First-principles data

## monoclinic Ba2ScAlO5 (#8)
DFT (r2SCAN) results
refractive index for light polarized at θ = 67° from z and φ = 180° from x: 1.922
refractive index for light polarized at θ = 23° from z and φ = 0° from x: 1.926
refractive index for polarisation parallel to the b-axis: 1.939

## Sr2ZnGe2O7 melilite
DFT (r2SCAN) results
n (E ⊥ c): 1.748
refractive index for polarisation parallel to the c-axis: 1.747